compound	space group	system	method	remark	result	observed
(10-110)-oriented Hf4 N5 Sc1 surface	R-3m	Hf4 N5 Sc1 termination above Hf4 N5 Sc1	DFT-r2SCAN	-	outward displacement of the outermost N atoms relative to the slab centre 0.05 Å; outward displacement of the outermost Hf atoms relative to the slab centre -0.12 Å; outward displacement of the outermost Sc atoms relative to the slab centre -0.07 Å	-
ordered ZnS0.8Te0.2	P3m1	uniaxial ε_[1-100] = -3%, ε⊥ = 0	Stillinger-Weber (force field)	-	lowest optical phonon frequency at Γ (imaginary shown as negative) 27.09 cm⁻¹	-
CrC	P63/mmc	-	DFT-r2SCAN	-	optical reflectance for 589 nm light 53.60 %; real part of the complex refractive index at 589 nm 3.337; real part of the complex refractive index at 193 nm 2.322; imaginary part of the refractive index at 193 nm 2.676	-
Ga3 O6 Sc1	R-3	-	MACE-MPA-0 (machine-learned potential)	-	Hill shear modulus 52.17 GPa; isotropic Young's modulus in the Voigt–Reuss–Hill (VRH) scheme 142.1 GPa; elastic modulus C11 244.4 GPa; elastic modulus C12 142.5 GPa; elastic modulus C13 138.6 GPa; elastic modulus C33 216.6 GPa	-
Ba4 Mo3 O12 Y1	Immm	-	DFT-HSE06	-	calculated bandgap energy 1.04 eV	-
Na1 S1 Se1 Tb1	R3m	-	r²SCAN shifted to the HSE06 gap	-	refractive index n (λ → ∞) 2.29; high-frequency relative permittivity 5.24; real part of the complex refractive index at 589 nm 2.42; long-wavelength birefringence 0.127; birefringence value (Δn) at λ = 589 nm 0.167; constringence 13	-
sillenite bismuth silicon oxide	-	-	DFT-r2SCAN	signs depend on the cell's orientation	piezoelectric strain constant d14 -23.5 pC/N	piezoelectric coefficient d14 40 pC/N (cubic, single crystal)
In1 Mg1 Pt2	I4/mmm	-1.5% biaxial strain parallel to (001)	r²SCAN-L	-	calculated bandgap energy 0.00 eV	-